Simulation summary

crystal & symmetry & theory & remark & result \\
\hline
tetragonal BaTiO3 & P4mm & PBEsol & - & conventional cell volume (5 atoms) 64.06 Å³ \\
Cu3Au-type Au$_3$Fe & - & PBEsol & not the ground state & conventional cell volume 63.91 Å³; number of formula units Z 1 \\
NaYS$_2$ & P2/m & LDA & - & conventional cell volume 178.4 Å³; number of atoms in the cell 8; volume per atom 22.30 Å³ \\
C2H6Zn & P21/c & r2SCAN+D3(BJ) & - & conventional cell volume (18 atoms) 166.6 Å³ \\
indium niobate (InNbO$_4$) & C2/c & PBEsol & - & conventional cell volume 277.5 Å³; number of formula units Z 4 \\
CaAu4P2 & R-3m & r2SCAN & - & conventional cell volume (hexagonal axes, 21 atoms) 400.6 Å³; volume per atom 19.08 Å³ \\
Mo$_2$W & P$\bar{3}$m1 & PBE & - & conventional cell volume 47.63 Å³; number of atoms in the cell 3; volume per atom 15.88 Å³ \\
MoAl$_2$O$_6$ & P$\bar{3}$1m & PBEsol & - & conventional cell volume 83.79 Å³; number of formula units Z 1; volume per atom 9.310 Å³ \\
AgAuSn2 & P4/mmm & HSEsol & - & conventional cell volume (4 atoms) 83.96 Å³ \\
Al$_4$N$_2$AsSb & Pmm2 & BEEF-vdW & - & conventional cell volume 135.4 Å³; number of atoms in the cell 8 \\
Fe2Ni & Cmme & EAM (force field) & - & conventional cell volume (Z = 4) 136.8 Å³ \\
tin disulfide (SnS$_2$) & P2$_1$ & rev-vdW-DF2 & - & conventional cell volume (12 atoms) 348.6 Å³ \\
Ni$_3$Sb$_3$Te & P3m1 & r2SCAN & - & conventional cell volume 138.2 Å³; number of formula units Z 1 \\
Sc3ZnO & Pm-3m & PBEsol & - & conventional cell volume 80.15 Å³; number of atoms in the cell 5; volume per atom 16.03 Å³ \\
Cd6Te5Se & Cm & bond-order (force field) & - & conventional cell volume 789.4 Å³; number of formula units Z 2 \\
TeSe$_2$ & C2 & optPBE-vdW & doubtful: it relaxed to a cell whose proportions differ from the given one's by over 8% & conventional cell volume 179.6 Å³; number of atoms in the cell 6 \\